Calculated properties

Compound, Symmetry, Theory, Result
rhombohedral Sc3Cu8Zn, #160, DFT (r2SCAN), ⟨V_Bader⟩(Sc) 11.2 Å^3; ⟨V_Bader⟩(Cu) 15.1 Å^3; ⟨V_Bader⟩(Zn) 15.9 Å^3
CsRbPdF4, Pmmm, DFT (r2SCAN), ⟨V_Bader⟩(Cs) 33.8 Å^3; ⟨V_Bader⟩(Rb) 25.3 Å^3; ⟨V_Bader⟩(Pd) 19.2 Å^3; ⟨V_Bader⟩(F) 15.9 Å^3
Ag3Hg2In3Te8, P-4, r2SCAN+rVV10, ⟨V_Bader⟩(Ag) 25.5 Å^3; ⟨V_Bader⟩(Hg) 29.8 Å^3; ⟨V_Bader⟩(In) 24.9 Å^3; ⟨V_Bader⟩(Te) 41.2 Å^3
trigonal InSnS3, #162, r2SCAN+rVV10, ⟨V_Bader⟩(In) 15.8 Å^3; ⟨V_Bader⟩(Sn) 20.4 Å^3; ⟨V_Bader⟩(S) 28.9 Å^3
Nd3InS6, Pnnm, DFT (r2SCAN), ⟨V_Bader⟩(Nd) 18.7 Å^3; ⟨V_Bader⟩(In) 15.1 Å^3; ⟨V_Bader⟩(S) 26.6 Å^3
monoclinic Fr2Mn3Cl8, #12, r2SCAN+U+rVV10, ⟨V_Bader⟩(Fr) 43.0 Å^3; ⟨V_Bader⟩(Mn) 11.5 Å^3; ⟨V_Bader⟩(Cl) 31.7 Å^3
orthorhombic CaFe4As3, #62, DFT (r2SCAN), ⟨V_Bader⟩(Ca) 13.7 Å^3; ⟨V_Bader⟩(Fe) 12.1 Å^3; ⟨V_Bader⟩(As) 23.6 Å^3
tetragonal BaSr4Ca3, #129, DFT (r2SCAN), ⟨V_Bader⟩(Ba) 48.6 Å^3; ⟨V_Bader⟩(Sr) 45.7 Å^3; ⟨V_Bader⟩(Ca) 62.1 Å^3
monoclinic BaSrSb4, #6, r2SCAN+rVV10, ⟨V_Bader⟩(Ba) 28.3 Å^3; ⟨V_Bader⟩(Sr) 20.4 Å^3; ⟨V_Bader⟩(Sb) 38.2 Å^3
orthorhombic CsCe2CuTe4, #63, r2SCAN+rVV10, ⟨V_Bader⟩(Cs) 37.3 Å^3; ⟨V_Bader⟩(Ce) 23.0 Å^3; ⟨V_Bader⟩(Cu) 16.9 Å^3; ⟨V_Bader⟩(Te) 45.6 Å^3
orthorhombic HfTiSi2, #31, DFT (r2SCAN), ⟨V_Bader⟩(Hf) 14.4 Å^3; ⟨V_Bader⟩(Ti) 10.8 Å^3; ⟨V_Bader⟩(Si) 19.1 Å^3
orthorhombic PdAg5Zn6, #71, DFT (r2SCAN), ⟨V_Bader⟩(Pd) 17.9 Å^3; ⟨V_Bader⟩(Ag) 17.7 Å^3; ⟨V_Bader⟩(Zn) 12.8 Å^3